DFT-r2SCAN run on Ba2CaLa2Ce3O12 [Amm2] finished: theoretical density = 6.10 g/cm^3, signed distance to the hull of all other phases (positive above) = 45 meV per atom, atomization energy per atom = 6.47 eV atom⁻¹
r2SCAN+rVV10 run on R-3c Cr2O3(0001) on P63mc CdS(0001)A finished: work of separation = 0.85 J m⁻², smallest cross-interface atomic separation = 2.35 Å, interface dipole (ID) = -0.84 eV
DFT-r2SCAN run on Nb5Pd4P4 [I4/m] finished: ε″ (interband, 3 eV) = 16, ε″ (interband, 5 eV) = 10
r2SCAN+rVV10 run on RbPb2NpBr8 [#10] finished: magnetization = 0.10 T
DFT-r2SCAN run on CuSbO3F [#2], T/K = 300 finished: median free path of the heat carriers = 47 nm, median v_g (heat carriers) = 3.0 km s⁻¹, median heat-carrier lifetime = 13 ps
r2SCAN+rVV10 run on Cmcm ZrGe2(010) on P-4m2 InGaSb2(100) [zincblende (110)] finished: smallest cross-interface atomic separation = 2.60 Å, interface dipole (ID) = -0.818 eV
DFT-r2SCAN run on BiGaO3 [#54] finished: C11 = 178 GPa, C12 = 75.0 GPa, C13 = 47.6 GPa, C22 = 189 GPa, C23 = 83.5 GPa, C33 = 109 GPa
DFT-r2SCAN run on SrZr4Se8 [#166] finished: v_F,rms = 0.46 ×10⁶ m/s, ω_log = 11 meV, root-mean-square phonon energy ħω_2 weighted by electron–phonon coupling = 15 meV, λ⟨ω²⟩ = 100 meV², phonon energy ħω where cumulative λ(ω) reaches λ/2 = 11 meV, energy of the highest-frequency phonon mode = 34 meV